Simulation summary

Crystal & Space group & Method & Result \\
\hline
Zn$_2$NiSeO$_6$ & C2/c & hybrid DFT (HSE06) & cutoff MFP giving half of the total lattice thermal conductivity at room temperature by the BTE with the HSE06 hybrid functional 137.1 nm; four-phonon scattering rate normalized to the total rate for heat-carrying phonons at room temperature (BTE at the HSE06 level) 4.7 % \\
Mg$_2$MnNb$_2$O$_8$ & C2/c & hybrid DFT (HSE06) & cutoff MFP giving half of the total lattice thermal conductivity at room temperature by the BTE with the HSE06 hybrid functional 23.3 nm; four-phonon scattering rate normalized to the total rate for heat-carrying phonons at room temperature (BTE at the HSE06 level) 6.0 % \\
La$_2$SnTe & C2/c & hybrid DFT (HSE06) & cutoff MFP giving half of the total lattice thermal conductivity at room temperature by the BTE with the HSE06 hybrid functional 47.0 nm; four-phonon scattering rate normalized to the total rate for heat-carrying phonons at room temperature (BTE at the HSE06 level) 15.6 %; relative increase in HSE06 κ$_{ph}$ at room temperature with all elements monoisotopic 3.71 % \\